Calculated properties

Calculations on wurtzite ZnSe (P63mc) with hybrid DFT (HSE06) yield a computed direct gap Eg^dir of 2.38 eV, a density of 5.17 g/cm3 and a decomposition energy (negative if stable) of -536 meV atom⁻¹. Experimentally, it has a band gap of 2.8 eV (wurtzite, 300 K, direct) and a density of 5.26 g/cm³ (wurtzite, 300 K). Calculations on the (10-11) rhombohedral MnPSe3 surface (R-3) (Se-terminated, with Mn, Se, Se and P beneath) with r2SCAN+rVV10 yield a direction-averaged surface stress (tensile positive) of 0.3 N/m. With DFT (r2SCAN), we obtain for trigonal Y3AsSe2 (P-3m1) a CIELAB lightness L* of 40, a CIELAB red-green coordinate a* of 10, a CIELAB b* of -19 and a C* of 21. With r2SCAN with HSE06 band edges, we obtain for Si(110) with a Zr2Si overlayer, with Mo segregated at the interface (remark: this method failed its lab check) a Schottky barrier height for electrons of 0.38 eV and a Schottky barrier height for holes of 0.74 eV.